Calculated properties

According to DFT-r2SCAN, LaPt2Sn2 (space group Pmmn) has an atomic volume of 23.3 Å³ per atom.

According to DFT-r2SCAN, Ta3MoNi4Si4 (space group Pm) has a formation energy from the elements of -0.67 eV atom⁻¹.

At the DFT-HSE06 level, LiAlSiO4 (space group I-4) shows a calculated smallest direct band-gap energy Eg,dir of 7.56 eV, a density of 2.58 g/cm³ and an E_hull (compound itself excluded from the hull) of 47 meV per atom. Experimentally, LiAlSiO4 (low eucryptite, trigonal) has a density of 2.67 g/cm³ (293 K).

At the r2SCAN+D4 level, titanium(IV) telluride (space group P63mc) shows a sliding barrier ΔE_slide of 1.21 meV/Å² and a sliding energy barrier (higher value if there are two interlayer gaps) of 1.21 meV/Å².

At the DFT-r2SCAN level, YSn2TaO6 (space group Fm-3m) shows a formation energy from the elements of -2.33 eV atom⁻¹.

At the r2SCAN+rVV10 level, copper niobium sulfide (space group Fmm2) shows a net magnetization of 0.00 μ_B/atom.

According to DFT-PBEsol, KRh2P2 (space group I4/mmm) has an electron-phonon resistivity at room temperature along the direction of highest conductivity of 13.70 μΩ cm, a ρ_max/ρ_min over crystal directions of 10.73, an electron-phonon resistivity at 77 K in the Ziman approximation of 2.40 μΩ cm, a temperature coefficient of resistivity (TCR) due to electron-phonon scattering at room temperature of 0.39 % per K, a Drude scattering time τ at room temperature of 20.3 fs and a DFT-PBEsol intraband plasma frequency of 3.50 eV.

At the DFT-PBEsol level, CeAsS (space group P4/nmm) shows an atomic volume of 20.8 Å³ per atom.

At the DFT (LDA) level, BeZnSeTe (space group P3m1) (-1.5% biaxial strain in the (0001) plane) shows a total energy per atom referenced to zero strain of 5.031 meV per atom and an average in-plane normal stress (+ tensile, − compressive) of -2.361 GPa.

According to DFT-PBE, AlNiBN (space group P4/nmm) has a formation energy from the elements of -0.33 eV atom⁻¹.

According to DFT-PBE, Sc2MgZn2 (space group P4/mbm) has a net magnetization of 0.00 μ_B/atom.

At the DFT-HSE06 level, Rb2AgNbS4 (space group Fddd) shows a calculated smallest direct band-gap energy Eg,dir of 3.15 eV.